Computed values

With r2SCAN+rVV10 with HSE06 band edges, we obtain for a Cs interstitial (Cs(i)) in AgCsO (I4/mmm) (in the growth that favours it most) a ΔEf(q = 0) with the Fermi energy at the VBM of 2.40 eV.
With DFT (r2SCAN), we obtain for MoAgRbO4 (P2_1/m) a mean atomic volume of 19.3 Å³ per atom.
With DFT (r2SCAN), we obtain for LaRh4Se8 (R-3m) a band center ε_4p − EF of occupied Se states of -3.07 eV.
Calculations on ZrPm3Rb3S8 (R-3m) with r2SCAN+rVV10 yield an in-plane electron effective mass m*ab of 0.54 m_0 and an effective mass of electrons along the crystallographic c axis of 1.6 m_0.
Calculations on SrGa2Al (Pnma) with DFT (PBEsol) yield a formation energy per atom of -0.43 eV/atom.
Calculations on Ga2TeSeS (Cc) with r2SCAN+rVV10 yield an effective mass of electrons at an angle of 7° to the normal of the ab plane of 0.21 m_0, an electron m* (∥ b) of 0.25 m_0 and an electron effective mass at 7° from the a axis of 0.30 m_0.
With r2SCAN+rVV10, we obtain for amorphous Zn64Ga36 oxide (remark: a learned potential made the glass) a mean Z*_Ga of 2.89 e, a mean Z*_O of -2.02 e and a mean Z*_Zn of 2.10 e.
With DFT (r2SCAN), we obtain for V8Ti5 (R-3m) a formation energy per atom of 0.12 eV/atom.
Calculations on Pd8AsP2 (Cm) with DFT (r2SCAN) yield a 3p orbital population per P atom (occupied states) of 3.4 and a band center ε_3p − EF of occupied P states of -5.59 eV.
With DFT (r2SCAN), we obtain for SnPtEr (P-62m) a λ of 0.22, a share of the total EPC constant due to the three lowest-frequency phonon branches of 37 %, a superconducting Tc without 4f moments of 0.00 K, an anisotropic superconducting Tc neglecting 4f magnetic moments of 0.00 K, a phonon-enhanced Sommerfeld coefficient of 2.5 mJ/(K² mol of formula units) and a Fermi-level density of states g(EF) summed over spin of 0.29 per eV per atom.
Calculations on SnPb2Cs3Cl9 (P-3m1) with r2SCAN+rVV10 yield a DOS-weighted average of E − E_VBM over occupied Sn 5s states of -5.40 eV, a 5p orbital population per Sn atom (occupied states) of 1.4, a 3p orbital population per Cl atom (occupied states) of 5.6 and a DOS-weighted average of E − E_VBM over occupied Cl 3p states of -3.61 eV.
Calculations on AlBN2 (R3m) (+1.5% shear strain between [1-100] and [0001]) with TASK yield a computed VBM–CBM gap of 4.05 eV.